Compound, Symmetry, Method, Result
Ag2SnBi, No. 123, r2SCAN meta-GGA, ΔE_hull 195 meV/atom; atomization energy per atom 2.63 eV atom⁻¹; D(E_F) 0.38 per eV per atom; band-structure Sommerfeld coefficient γ_band 3.56 mJ/(mol K²); density 9.68 g/cm³; formation energy with SOC 0.207 eV atom⁻¹
NiRhCuIn, F-43m, r2SCAN meta-GGA, ΔE_hull 110 meV/atom; atomization energy per atom 4.24 eV atom⁻¹; D(E_F) 0.24 per eV per atom; band-structure Sommerfeld coefficient γ_band 2.24 mJ/(mol K²); density 10.18 g/cm³
Zr5C3As2, R-3m, r2SCAN meta-GGA, ΔE_hull 16 meV/atom; atomization energy per atom 6.82 eV atom⁻¹; D(E_F) 0.39 per eV per atom; band-structure Sommerfeld coefficient γ_band 9.3 mJ/(mol K²); density 6.76 g/cm³
CuPt2Se4, No. 10, r2SCAN meta-GGA, ΔE_hull 15 meV/atom; atomization energy per atom 4.01 eV atom⁻¹; D(E_F) 0.02 per eV per atom; band-structure Sommerfeld coefficient γ_band 0.42 mJ/(mol K²); density 8.81 g/cm³; formation energy with SOC -0.373 eV atom⁻¹